DFT results

Within r2SCAN, CrRh4NiGa2 (No. 123) (remark: doubtful) is found to have a volume of the unit cell of 106.4 Å³ and a number of atoms in the cell of 8. HgZn3S2Te2 (No. 160) was studied in vdW-DF-cx, where its volume of the conventional unit cell (hexagonal axes) equals 597.9 Å³ and its number of formula units Z equals 3.